| formula | space group | system | method | remark | phonon thermal conductivity in the a direction inside one 100 nm grain [W/(m K)] | κL along b in a single 100 nm grain [W/(m K)] | κL ∥ c (within one 100 nm grain) [W/(m K)] |
|---|---|---|---|---|---|---|---|
| manganese thiochromite | C2/m, monoclinic | calculated at 300 K | r2SCAN | - | 2.6 | 6.6 | 3.6 |
| Fe3Ge2O8 | P21/c, monoclinic | calculated at 600 K | r²SCAN+U | - | 2.6 | 3.0 | 2.7 |
| ScGaAl2S6 | C2/c, monoclinic | calculated at 300 K | r2SCAN | - | 0.96 | 0.87 | 1.3 |
| MgCr2SnSe6 | R3, rhombohedral | calculated at 300 K | r2SCAN | - | 2.5 | 2.5 | 2.7 |
| MnAlIrO6 | P-31c, trigonal | calculated at 300 K | r²SCAN+U | metallic, and in good metals electrons carry most of the heat; the lattice part leaves out scattering by electrons, so may be too high | 7.3 | 7.3 | 5.4 |
| CaRuO3 | Cmcm | at 300 K | r2SCAN | - | 19 | 5.3 | 9.7 |
| rhodium oxyhydroxide | Pmn21, orthorhombic | calculated at 300 K | r2SCAN | - | 63 | 34 | 32 |
| TlV3O6(SeO3)2 | P63, hexagonal | calculated at 300 K | r²SCAN+rVV10 | - | 1.4 | 1.4 | 0.51 |